Calculated properties

| Crystal | Space group | Theory | Result |
|---|---|---|---|
| GaZn2AuBa | No. 42 | DFT-PBEsol | unit cell volume 430.3 Å³; number of formula units Z 4 |
| Hf6C | No. 162 | DFT-r2SCAN | unit cell volume (7 atoms) 141.1 Å³ |
| Na5Al2 | R-3m | DFT-HSE06 | unit cell volume (hexagonal axes, Z = 3) 567.0 Å³; volume per atom 27.00 Å³ |
| phosphorus triiodide | No. 173 | r2SCAN+D3(BJ) | unit cell volume 322.7 Å³; number of atoms in the cell 8; volume per atom 40.33 Å³ |
| VCrNi4Be2 | P4/mmm | DFT-r2SCAN | unit cell volume (Z = 1) 80.96 Å³ |
| alpha-trititanium pentoxide | - | DFT-PBEsol | unit cell volume 363.9 Å³; number of formula units Z 4 |
| GaPd4Mg3 | No. 229 | DFT-PBEsol | unit cell volume 241.0 Å³; number of formula units Z 2 |
| W7Nb | No. 123 | GFN1-xTB (tight binding) | unit cell volume (Z = 1) 133.8 Å³ |
| Cd2SnO4 | C2/m | DFT-r2SCAN | unit cell volume (Z = 2) 186.8 Å³; volume per atom 13.34 Å³ |
| Ga4AuAg5Ca2 | No. 71 | DFT-HSE06 | unit cell volume (Z = 2) 476.9 Å³ |
| Al4Cu2AgIr | No. 156 | MACE-MPA-0 (machine-learned potential) | unit cell volume (8 atoms) 122.3 Å³; volume per atom 15.29 Å³ |
| Ga2TlCs3O6 | No. 12 | DFT-PBEsol | unit cell volume (24 atoms) 374.5 Å³; volume per atom 15.60 Å³ |